Calculated properties

compound	symmetry	method	remark	result
rhombohedral gallium aluminum oxide (GaAlO3)	No. 160	PBE	-	unit cell volume (hexagonal axes) 148.0 Å³; number of atoms in the cell 15; volume per atom 9.868 Å³
tetragonal scandium titanium arsenide (Sc2TiAs3)	No. 139	r2SCAN	-	unit cell volume (12 atoms) 231.8 Å³; volume per atom 19.32 Å³
CuAgGa	C2/m	r2SCAN	-	unit cell volume (12 atoms) 180.2 Å³; volume per atom 15.02 Å³
cubic intermetallic RbBi2	No. 227	PBEsol	-	unit cell volume (Z = 8) 862.1 Å³
tetragonal titanium manganese beryllium silicide (Ti4MnBeSi2)	No. 140	r2SCAN	-	unit cell volume 453.1 Å³; number of formula units Z 4
cubic silver iridium oxide (Ag2Ir2O7)	No. 227	r2SCAN	-	unit cell volume 1023 Å³; number of formula units Z 8
rhombohedral potassium lithium aluminum chloride (KLiAl2Cl8)	No. 148	r2SCAN+rVV10	-	unit cell volume (hexagonal axes) 879.8 Å³; number of formula units Z 3
orthorhombic yttrium copper vanadium oxide (Y4CuV3O16)	No. 21	r2SCAN+U	-	unit cell volume 644.2 Å³; number of formula units Z 2
rhombohedral barium tin oxide (BaSnO3)	No. 167	vdW-DF3-opt1	-	unit cell volume (hexagonal axes) 427.1 Å³; number of atoms in the cell 30; volume per atom 14.24 Å³
monoclinic Sn3SeTeS	No. 5	N12	doubtful: the cells may differ in a second way, such as a distortion that only some of them made, so their differences needn't come from the stated change	unit cell volume (12 atoms) 335.6 Å³
hexagonal calcium palladium silver phosphide (Ca2PdAgP2)	No. 187	rVV10	-	unit cell volume 125.7 Å³; number of formula units Z 1
monoclinic magnesium gallium telluride (MgGa2Te4)	No. 7	r2SCAN+rVV10	-	unit cell volume 446.6 Å³; number of atoms in the cell 14